{"compound": "Ra3CoScO6", "space_group": "Pc", "method": "DFT (r2SCAN)", "net spin moment [μB per atom]": 0.00}
{"compound": "Sc(SCN)S", "space_group": "P21/m", "method": "DFT (LDA)", "net spin moment [μB per atom]": 0.00}
{"compound": "orthorhombic Y2In3Pb3", "space_group": "Pmmm", "method": "DFT (r2SCAN)", "net spin moment [μB per atom]": 0.00}
{"compound": "VNiP", "space_group": "P-62m", "method": "DFT (r2SCAN)", "net spin moment [μB per atom]": 0.53}